Simulation summary

Q: What does r2SCAN with HSE06 band edges give for Cl on the O site in Zn3Mo2O9 (space group P21/m) (on the 2e position, fractional coordinates 0.58, 0.25, 0.16)?
A: The no. of unpaired e⁻ (charge +1) is 0.00 and the no. of unpaired e⁻ (charge 0) is 1.

Task: estimate the r2SCAN with HSE06 band edges result for a vacant O site in thortveitite-type zinc pyrovanadate (Wyck. 2c, x/a = 0, y/b = 0, z/c = 0.5) (remark: further charges may be stable; The perfect crystal gains by a distortion that a defect or a carrier set off in another calculation, so it is probably unstable at 0 K, and these numbers are for the undistorted form).
Answer: no. of unpaired e⁻ (charge +2) 0.00 and no. of unpaired e⁻ (charge +1) 1

Task: estimate the r2SCAN with HSE06 band edges result for antisite Sr on the Zn sublattice in scheelite-type SrZnF4.
Answer: no. of unpaired e⁻ (charge +1) 1 and no. of unpaired e⁻ (charge 0) 0.00

Q: What does r2SCAN with HSE06 band edges give for Mg on the Al site in Al2MoO6 (space group P42/mnm) (remark: further charges may be stable)?
A: The no. of unpaired e⁻ (charge 0) is 1 and the no. of unpaired e⁻ (charge -1) is 0.00.

Q: What does r2SCAN+rVV10 with HSE06 band edges give for Al on the Zn site in Rb2Zn2AsP (space group P-6m2) (1f (2/3, 1/3, z) with z = 0.5)?
A: The no. of unpaired e⁻ (charge +1) is 0.00 and the no. of unpaired e⁻ (charge 0) is 1.

Task: estimate the r2SCAN with HSE06 band edges result for Mn on the Sr site in α-strontium cyanamide (space group Pnma) (remark: further charges may be stable).
Answer: no. of unpaired e⁻ (charge +2) 3, no. of unpaired e⁻ (charge +1) 4, no. of unpaired e⁻ (charge 0) 5 and no. of unpaired e⁻ (charge -2) 3

Q: What does r2SCAN+rVV10 with HSE06 band edges give for interstitial Se in MgCd3Se4 (space group P-43m)?
A: The no. of unpaired e⁻ (charge +2) is 0.00, the no. of unpaired e⁻ (charge +1) is 1 and the no. of unpaired e⁻ (charge 0) is 0.00.

Q: What does r2SCAN with HSE06 band edges give for a vacant Al site in AgCuAl2O4 (space group P-6m2) (remark: further charges may be stable)?
A: The no. of unpaired e⁻ (charge -1) is 2, the no. of unpaired e⁻ (charge -2) is 1 and the no. of unpaired e⁻ (charge -3) is 0.00.

Q: What does r2SCAN with HSE06 band edges give for Ni on the Si site in 3C-silicon carbide?
A: The no. of unpaired e⁻ (charge +2) is 0.00, the no. of unpaired e⁻ (charge +1) is 1, the no. of unpaired e⁻ (charge 0) is 2 and the no. of unpaired e⁻ (charge -1) is 3.

Task: estimate the r2SCAN with HSE06 band edges result for Mo on the Y site in YAG (yttrium aluminum garnet).
Answer: no. of unpaired e⁻ (charge +3) 0.00, no. of unpaired e⁻ (charge +2) 1, no. of unpaired e⁻ (charge +1) 2 and no. of unpaired e⁻ (charge -1) 0.00

Q: What does r2SCAN with HSE06 band edges give for interstitial H in monoclinic AlNbO4 (space group C2/m)?
A: The no. of unpaired e⁻ (charge +1) is 0.00, the no. of unpaired e⁻ (charge 0) is 1 and the no. of unpaired e⁻ (charge -1) is 0.00.

Task: estimate the r2SCAN with HSE06 band edges result for Yb on Na's site in monoclinic NaSbS2 (space group C2/c) (remark: further charges may be stable).
Answer: no. of unpaired e⁻ (charge +2) 1 and no. of unpaired e⁻ (charge +1) 0.00

Q: What does r2SCAN with HSE06 band edges give for Mo on the vanadium site in indium vanadate-V (remark: further charges may be stable)?
A: The no. of unpaired e⁻ (charge +1) is 0.00 and the no. of unpaired e⁻ (charge 0) is 1.

Q: What does r2SCAN with HSE06 band edges give for a native Ge interstitial in Sr5Ge2N6 (space group C2/c) (remark: further charges may be stable)?
A: The no. of unpaired e⁻ (charge +4) is 0.00, the no. of unpaired e⁻ (charge +2) is 0.00 and the no. of unpaired e⁻ (charge -1) is 1.

Q: What does r2SCAN with HSE06 band edges give for a vacant Sc site in ScSe2 (space group C2/m)?
A: The no. of unpaired e⁻ (charge -2) is 1 and the no. of unpaired e⁻ (charge -3) is 0.00.

Q: What does r2SCAN with HSE06 band edges give for a vacant Ga site in CdGa4As4S (space group R3m) (3a site at (0, 0, 0.6)) (remark: further charges may be stable)?
A: The no. of unpaired e⁻ (charge -2) is 1 and the no. of unpaired e⁻ (charge -3) is 0.00.